MgInRhO4 (space group P4_122) was studied in r2SCAN shifted to the HSE06 gap, where its photon energy hν at the 1 per micron onset of direct absorption equals 3.33 eV, its computed onset energy in excess of the band gap E_g equals 0.70 eV, its photon energy hν at the 10 per micron onset of direct absorption equals 3.71 eV, its direct optical absorption coefficient α at λ = 589 nm equals 0.00 per μm and its ideal solar cell efficiency for a 0.5 μm thick absorber with direct absorption only equals 2.1 %.
Within DFT-r2SCAN, Y2Co3NiP4 (space group P-4m2) is found to have a (ρλ)_max (worst transport axis) of 62.8 ×10⁻¹⁶ Ω m².